First-principles data

## orthorhombic ordered Sr0.5Ca0.5MnO3 (Pmn21)
DFT (PBEsol) results
cell volume: 208.4 Å³
number of atoms in the cell: 20
volume per atom: 10.42 Å³

## hexagonal Sn2SbBr (P-6m2)
DFT (PBEsol) results
cell volume (4 atoms): 123.2 Å³

## orthorhombic TaVTi2O8 (Immm)
BLYP results
cell volume (Z = 2): 269.5 Å³

## rhombohedral B4P2AsSb (R3m)
OFR2 results
cell volume (hexagonal axes): 330.8 Å³
number of formula units Z: 3

## tetragonal Sr2Pd4As3Bi (P-4m2)
SOGGA results
cell volume (10 atoms): 204.6 Å³
volume per atom: 20.46 Å³

## triclinic Y7RhZr8N16 (P-1)
DFT (PBEsol) results
cell volume (Z = 1): 407.0 Å³
volume per atom: 12.72 Å³

## orthorhombic K2PdS (Cmme)
HSE06 hybrid DFT results
cell volume: 467.0 Å³
number of atoms in the cell: 16

## trigonal RbInBiH (P3m1)
DFT (PBEsol) results
cell volume: 120.6 Å³
number of formula units Z: 1

## cubic CuBe3 (Fm-3m)
r2SCAN+rVV10 results
cell volume: 139.7 Å³
number of atoms in the cell: 16

## triclinic C9H5F3MoO3 (P1)
rVV10 results
cell volume: 245.4 Å³
number of formula units Z: 1

## rhombohedral MgCd2Zn3O6 (R3)
HISS results
cell volume (hexagonal axes): 468.6 Å³
number of atoms in the cell: 36

## tetragonal Ti8Fe3Ag (P4/mmm)
r2SCAN meta-GGA results
cell volume (12 atoms): 177.9 Å³

## Y3C2 (C2/m)
PET-MAD-S 1.6 (machine-learned potential) results
cell volume: 210.5 Å³
number of formula units Z: 2

## tetragonal LaY2AlO (P4/mmm)
r2SCAN meta-GGA results
cell volume (5 atoms): 113.3 Å³

## monoclinic ordered PbSe0.5Te0.5 (Cm)
PET-OMat-S (machine-learned potential) results
cell volume (24 atoms): 789.4 Å³

## CaFe3O(PO4)3 (P21/m)
r2SCAN+U results
cell volume: 480.4 Å³
number of atoms in the cell: 40

## cubic PbIn2O4 (Fd-3m)
BEEF-vdW results
cell volume (56 atoms): 898.7 Å³

## orthorhombic CrThS3 (Pnma)
DFT (PBEsol) results
cell volume: 379.4 Å³
number of atoms in the cell: 20

## Tm6WO12 (R-3)
r2SCAN+rVV10 results
cell volume (hexagonal axes): 722.8 Å³
number of atoms in the cell: 57

## orthorhombic TiNbRh6Pb4 (Cmmm)
DFT (PBEsol) results
cell volume: 413.7 Å³
number of formula units Z: 2
volume per atom: 17.24 Å³

## rhombohedral DyTlSe2 (R-3m)
MACE-MPA-0 (machine-learned potential) results
cell volume (hexagonal axes, 12 atoms): 356.6 Å³

## monoclinic niobium diarsenide (C2/m)
PET-OMat-S+D3(BJ) (machine-learned potential) results
cell volume: 213.2 Å³
number of atoms in the cell: 12

## Mn2Tl3V3O14 (P31m)
PBE+U results
cell volume: 362.3 Å³
number of atoms in the cell: 22

## tetragonal NiPt3Si2 (P-4m2)
r2SCAN meta-GGA results
cell volume: 82.74 Å³
number of formula units Z: 1
volume per atom: 13.79 Å³

## tetragonal Ce2TaIr4Si3 (P-4m2)
r2SCAN meta-GGA results
cell volume: 177.3 Å³
number of atoms in the cell: 10

## trigonal KAsTeO6 (P312)
HSE06 hybrid DFT results
cell volume (Z = 1): 131.9 Å³

## Mo3Rh4Co (Cmm2)
DFT (PBEsol) results
cell volume (Z = 2): 220.7 Å³

## hexagonal ZrTi5O6 (P-62m)
AM05 results
cell volume: 125.4 Å³
number of atoms in the cell: 12

## monoclinic Er2Ni5B4 (C2/m)
r2SCAN meta-GGA results
cell volume: 254.3 Å³
number of formula units Z: 2

## monoclinic ZrTi3O8 (Cm)
MACE-MPA-0+D3(BJ) (machine-learned potential) results
cell volume: 309.2 Å³
number of formula units Z: 2

## monoclinic Lu2Pb2O7 (C2/m)
SevenNet-l3i5 (machine-learned potential) results
cell volume (Z = 2): 373.8 Å³
volume per atom: 16.99 Å³

## orthorhombic V3C2N (Immm)
HSE06 hybrid DFT results
cell volume: 103.1 Å³
number of formula units Z: 2